According to LAK, LaAuGa$_2$ (R$\bar{3}$m, #166) (remark: doubtful: it includes the strain energy of another functional's geometry) has a formation energy of -0.66 eV/atom.
At the r²SCAN level, Rb$_2$SeCl$_6$ (Fm$\bar{3}$m, #225) shows a formation energy of -1.33 eV/atom.
According to LAK, TiOsTl$_2$ (F$\bar{4}$3m, #216) has a formation energy of 0.86 eV/atom.
At the r²SCAN level, Pb$_2$FeTaO$_6$ (P4/mmm, #123) (remark: not the ground state) shows a formation energy of -2.04 eV/atom.
At the r2SCAN+rVV10 level, Y2SbO5 (I4mm) shows a formation energy of -2.83 eV/atom.
At the r²SCAN level, Mn$_2$Fe$_5$ (P$\bar{1}$, #2) shows a formation energy of 0.11 eV/atom.
At the PBEsol level, Mg$_2$Zn$_3$S$_3$Se$_2$ (R3m, #160) shows a formation energy of -0.96 eV/atom.
At the r²SCAN level, Ni$_3$ZnGa$_3$ (R$\bar{3}$m, #166) shows a formation energy of -0.31 eV/atom.
According to TM, Mn$_2$Rh$_3$As (P$\bar{3}$m1, #164) has a formation energy of -0.34 eV/atom.
At the r2SCAN+rVV10 level, Nb$_4$Mo$_{10}$P$_7$S$_{14}$ (P$\bar{6}$, #174) shows a formation energy of -0.96 eV/atom.
At the HSE06 level, Sn$_3$CSi$_2$ (Imm2, #44) shows a formation energy of 0.51 eV/atom.
At the r²SCAN level, In4P3Bi (I-42m) shows a formation energy of -0.25 eV/atom.
According to HSE06, MnMoN$_2$ (P6$_3$/mmc, #194) (remark: not the ground state) has a formation energy of -0.54 eV/atom.
At the r²SCAN level, Sc3Hf5As8 (R-3m) shows a formation energy of -1.30 eV/atom.
According to r²SCAN, TiPt$_5$Al (P4/mmm, #123) has a formation energy of -0.90 eV/atom.
At the r²SCAN level, Ba$_2$CuAu$_6$Sn (C2/m, #12) shows a formation energy of -0.49 eV/atom.